Simulation summary

Q: What does r²SCAN give for cubic FeBe$_4$Ge in F$\bar{4}$3m?
A: The volume of the unit cell is 208.8 Å³ and the number of formula units Z is 4.

Task: estimate the r²SCAN result for hexagonal Ba$_2$Mg$_{12}$Si$_7$ in P$\bar{6}$.
Answer: volume of the unit cell 459.5 Å³ and number of atoms in the cell 21

Task: estimate the r²SCAN+rVV10 result for Pb4Cd2O4BrCl3 in P1.
Answer: volume of the unit cell 305.0 Å³ and number of atoms in the cell 14

Task: estimate the r²SCAN+U result for molybdite (molybdic oxide).
Answer: volume of the unit cell 207.5 Å³, number of atoms in the cell 16 and volume per atom 12.97 Å³

Task: estimate the rVV10 result for SnGeAs2Se2 in Pnna.
Answer: volume of the unit cell 686.5 Å³ and number of formula units Z 4

Task: estimate the PET-OMat-S+D3(BJ) (machine-learned potential) result for In4Te2SeS in P3m1.
Answer: volume of the unit cell 252.3 Å³ and number of formula units Z 1

Task: estimate the r²SCAN result for rhombohedral Sc$_3$Cu$_8$Zn in R3m.
Answer: volume of the unit cell (hexagonal axes, Z = 3) 510.5 Å³

Task: estimate the PBEsol result for GaAlN2 in P4/mmm.
Answer: volume of the unit cell 35.50 Å³ and number of formula units Z 1

Q: What does r²SCAN give for iodide of Millon's base (Hg$_2$NI)?
A: The volume of the unit cell is 457.3 Å³ and the number of formula units Z is 4.

Q: What does PBE give for rhombohedral PbCd$_3$S$_4$ in R3m?
A: The volume of the unit cell (hexagonal axes) is 680.0 Å³ and the number of formula units Z is 3.

Task: estimate the r²SCAN result for Fe4NiP in P4/mcc.
Answer: volume of the unit cell 140.3 Å³, number of formula units Z 2 and volume per atom 11.69 Å³

Task: estimate the MACE-MPA-0 (machine-learned potential) result for cubic antiperovskite Ca$_3$GeO.
Answer: volume of the unit cell (5 atoms) 109.3 Å³